Simulation summary

r²SCAN run on LaIrSb (P-62m) finished: electron occupation of the 5d subshell per lanthanum atom = 2.2, occupied La 5d band centre relative to EF = -3.14 eV, electron occupation of the 4f subshell per lanthanum atom = 0.2, occupied La 4f band centre relative to EF = -2.23 eV, electron occupation of the 5d subshell per iridium atom = 8.1, occupied Ir 5d band centre relative to EF = -2.79 eV